First-principles data

Calculations on CsCu3S2 [C2/m, no. 12] with HSE06 yield a lowest optical phonon at the zone centre (negative if imaginary) of 24.96 cm⁻¹.
Calculations on Y2RuInC [P4/mmm] with r2SCAN yield an energy of formation of -0.5 eV per atom.
With r2SCAN, we obtain for the Mn_{Ga}–Zn_{Ga} pair in wurtzite GaN [P63mc, no. 186] a transition level above valence band (+1/0) of 0.82 eV, a transition level above valence band (0/-1) of 1.25 eV and a transition level above valence band (-1/-2) of 2.09 eV.
With r2SCAN+rVV10, we obtain for SrBi2SnS6 [R3, no. 146] (remark: without LO-TO splitting) a top optical phonon of 307 cm⁻¹.
Calculations on double perovskite Cs2NaInBr6 with HSEsol yield a theoretical least direct gap of 3.11 eV, a density of 4.34 g/cm³ and an energy above competing phases of 6 meV/atom.
With HSE06, we obtain for Li2CrNbO4 [P63/mmc] a theoretical band gap of 2.6 eV.
With PBEsol, we obtain for SrRu2Ga3 [P6/mmm] (on the lattice of CaRu2Ga3) a density of states within about 0.2 eV of the Fermi level of 0.844 states/eV per atom, a Drude plasma energy (mean over directions) of 3.829 eV, a Drude plasma energy (in the basal plane) of 2.687 eV, a Drude plasma energy (along c) of 5.435 eV, a resistivity times mean free path, ρλ (mean over directions) of 15.07 10⁻¹⁶ Ω m² and a resistivity times mean free path, ρλ (in the basal plane) of 22.21 10⁻¹⁶ Ω m².
With r2SCAN, we obtain for LiTlS2 [I-42d, no. 122] a field gradient Vzz (Li) of 0.008 ×10²¹ V/m², a field gradient's asymmetry (Li) of 0.00, a quadrupole coupling size (Li) of 0.0073 MHz, a highest NQR line (Li) of 0.0037 MHz, a field gradient Vzz (Tl) of -0.067 ×10²¹ V/m² and a field gradient's asymmetry (Tl) of 0.00.